First-principles data

## pyrochlore Lu₂Sn₂O₇
vdW-DF2 results
volume per atom: 13 Å^3/atom